1L-MoSeTe/1L-WSe₂ was studied in r²SCAN+rVV10 with HSE06 band edges, where its electron barrier from the lower sheet into the upper equals 0.083 eV.